Computed values

BeFeGaO<sub>4</sub> [P2<sub>1</sub>/m]
functional: r²SCAN+U
cell volume (14 atoms): 160.7 Å³

UPtSb [P6<sub>3</sub>/mmc]
functional: DFT-LDA
remark: doubtful: this method may have relaxed the cell to another structure than the given one
cell volume (Z = 2): 116.3 Å³

ordered Hf<sub>0.75</sub>Ti<sub>0.25</sub>O<sub>2</sub> [I-42m]
functional: HSE06 hybrid DFT
cell volume (24 atoms): 260.9 Å³

La<sub>2</sub>YAl<sub>3</sub>O<sub>9</sub> [P-3m1]
functional: GGA-PBE
cell volume (Z = 1): 162.1 Å³
volume per atom: 10.81 Å³

Cu3Au-type AuAg<sub>3</sub>
functional: EAM (force field)
cell volume: 67.24 Å³
number of formula units Z: 1

Zr<sub>4</sub>PbSiN<sub>2</sub> [P2/m]
functional: GGA-PBEsol
cell volume (8 atoms): 132.4 Å³

LiAgCl<sub>2</sub> [P4/mmm]
functional: GGA-PBEsol
cell volume (4 atoms): 76.23 Å³

BaAu<sub>2</sub>Zn<sub>3</sub> [P6/mmm]
functional: r2SCAN meta-GGA
cell volume (6 atoms): 125.2 Å³

AuLaCaSi₃ [#69]
functional: r2SCAN meta-GGA
cell volume: 1049 Å³
number of atoms in the cell: 48
volume per atom: 21.86 Å³

Zn<sub>2</sub>GeSe<sub>4</sub> [I-42m]
functional: r²SCAN+rVV10
cell volume: 336.3 Å³
number of atoms in the cell: 14
volume per atom: 24.02 Å³

Ac2MgSb4 [P-4m2]
functional: r2SCAN meta-GGA
cell volume (Z = 1): 232.7 Å³
volume per atom: 33.24 Å³

In6AsS4 [Cmcm]
functional: r2SCAN meta-GGA
remark: doubtful: it relaxed to a cell whose proportions differ from the given one's by over 8%
cell volume: 1192 Å³
number of formula units Z: 4

Ag3OI [Pm-3m]
functional: GGA-PBEsol
cell volume: 93.78 Å³
number of atoms in the cell: 5

SiS [C2/m]
functional: r²SCAN+rVV10
cell volume: 189.4 Å³
number of formula units Z: 4
volume per atom: 23.68 Å³

ZnHgTe<sub>2</sub> [P4/mmm]
functional: r2SCAN meta-GGA
remark: doubtful
cell volume: 104.3 Å³
number of formula units Z: 1

Ta<sub>4</sub>Ru<sub>3</sub>RhGa<sub>2</sub>Al<sub>2</sub> [Imm2]
functional: HISS
cell volume (24 atoms): 357.8 Å³
volume per atom: 14.91 Å³